DFT (r2SCAN) gives K4PtH6 in R-3m a formation energy of -0.3 eV/atom. DFT (r2SCAN) gives MgAuO2 in R-3m a formation energy of -1.5 eV/atom. r²SCAN+rVV10 gives PdTeS in Pca2_1 a formation energy of -0.3 eV/atom. r²SCAN+rVV10 gives Ag2Hg3S4 in P-1 a formation energy of -0.2 eV/atom. r²SCAN+rVV10 gives RuB2-type osmium diboride a formation energy of -0.2 eV/atom. DFT (LDA) predicts that Sc3In3AlGaN8 in Cm has a formation energy of -1.1 eV/atom. DFT (r2SCAN) gives HfTiV2Ga2 in Amm2 a formation energy of -0.4 eV/atom. r²SCAN+rVV10 predicts that La2C in R-3m has a formation energy of -0.2 eV/atom. r²SCAN+U predicts that MgFe2TeCl4 in C2 has a formation energy of -1.2 eV/atom. DFT (r2SCAN) gives VOsP in Pnma a formation energy of -0.6 eV/atom. DFT-PBE predicts that Sc2Te in P4/nmm has a formation energy of -0.8 eV/atom. DFT (r2SCAN) gives ScCd2In3 in P-3m1 a formation energy of -0.2 eV/atom.